Computed values

[r²SCAN+SOC] orthorhombic La3BiO4Se3 [Amm2], conduction-band electrons: Seebeck coefficient at 600 K (doping 1e+18 per cm³) = -723 μV/K, Seebeck coefficient at 600 K (doping 1e+19 per cm³) = -525 μV/K, Seebeck coefficient at 600 K (doping 1e+20 per cm³) = -330 μV/K, Seebeck coefficient at 600 K (doping 1e+21 per cm³) = -155 μV/K
[DFT (PBEsol)] orthorhombic Hf2ZrScNb4 [Cmm2], Cmm2 atomic arrangement with 67% mixed pairs: volume = 19.6 Å³/atom
[r2SCAN meta-GGA] tetragonal Sr5Mg4Al [P4/mmm]: wavelength (dip in reflectance) = 660 nm, reflectance (dip in reflectance) = 53 %
[r²SCAN+rVV10] monoclinic C12H8MoN2O4Zn [P2_1/m]: distance to the next valence band = 0.12 eV
[r2SCAN meta-GGA] monoclinic CuAu2F8 [P2_1/c], at T = 300 K: frequency below which heat is carried in 100 nm grains (50%) = 41 cm-1, frequency below which heat is carried in 100 nm grains (90%) = 122 cm-1
[HSE06 hybrid DFT] hexagonal ScRhGa [P-6m2]: lowest optical phonon at the zone centre (negative if imaginary) = 94.88 cm⁻¹
[r²SCAN+rVV10] rhombohedral TlNpBr6 [R-3]: sizes of spin moments (with spin-orbit coupling, Np) = 2.29 μB, net spin moment (with spin-orbit coupling) = 1.91 μB per formula unit
[r2SCAN meta-GGA] monoclinic Ta4CN [C2/m]: shear modulus = 140 GPa, Young's modulus = 359 GPa, Poisson ratio = 0.29, density = 15.3 g/cm³, hydrostatic bulk modulus = 281 GPa, universal anisotropy index = 0.47
[r2SCAN meta-GGA] monoclinic Ca4RuIn [C2/c]: resistivity times mean free path along worst axis = 85.1 ×10⁻¹⁶ Ω m²
[r²SCAN+U] PdCr2O6 [Pnnm], at 300 K: lattice thermal conductivity within one 100 nm grain (a) = 9.0 W/(m K), lattice thermal conductivity within one 100 nm grain (b) = 19 W/(m K), lattice thermal conductivity within one 100 nm grain (c) = 16 W/(m K)
[r²SCAN+rVV10] monoclinic NH4Sn(SO4)F [P2_1/c], (001) surface plane, terminated by HO (out of HO2) over O, NS (out of NHS), H (out of NHS), O, 2 H, F, O (out of HO2), Sn, Sn, HO2, F, O, 2 H, O, NHS, NHS, O, 2 H, O, F, HO2 and Sn, from the bulk band edges: surface ionization energy = 7.31 eV
[r2SCAN meta-GGA] orthorhombic TiVMo3 [Cmcm]: elastic constant (C11) = 309 GPa, elastic constant (C12) = 156 GPa, elastic constant (C13) = 208 GPa, elastic constant (C22) = 347 GPa, elastic constant (C23) = 155 GPa, elastic constant (C33) = 271 GPa
[HSE06+SOC] wurtzite-derived Zn2PN3, conduction-band electrons: highest power factor over relaxation time (300 K) = 2.4 ×10¹⁰ W/(m K² s), highest power factor over relaxation time (600 K) = 6.6 ×10¹⁰ W/(m K² s), highest power factor over relaxation time (900 K) = 12 ×10¹⁰ W/(m K² s)
[HSE06 hybrid DFT] trigonal barium cadmium tantalate (Ba3CdTa2O9) [P-3m1], Ta on the Cd site (Ta_Cd) (remark: further charges may be stable): transition level above valence band (+3/+2) = 4.58 eV, transition level below conduction band (+3/+2) = 0.51 eV, transition level above valence band (+2/0) = 4.65 eV, transition level below conduction band (+2/0) = 0.44 eV
[HSE06 hybrid DFT] orthorhombic silver(I) iodate (AgIO3) [Pca2_1], at the r2SCAN+rVV10 geometry: computed band gap = 3.83 eV; vs measured: band gap 3.4 eV (approximate value)
[r2SCAN meta-GGA] monoclinic CaAu2In2 [P2_1/m]: shear modulus = 22.1 GPa, Young's modulus = 59.2 GPa, Poisson ratio = 0.34, density = 9.38 g/cm³, hydrostatic bulk modulus = 57.7 GPa, universal anisotropy index = 1.1